Simulation summary

Cu₈Mn₇SnO₁₆ (space group P1̄, triclinic) by r²SCAN+U -> cell volume (Z = 1) 381.4 Å³
ScMoB₄ (space group Immm, orthorhombic) by r2SCAN -> cell volume (12 atoms) 109.3 Å³
SrGe2Te3 (space group P-3m1) by r²SCAN+rVV10 -> cell volume (6 atoms) 179.4 Å³
CsThReN₄ (space group P2₁/m, monoclinic) by r2SCAN -> cell volume (Z = 2) 301.3 Å³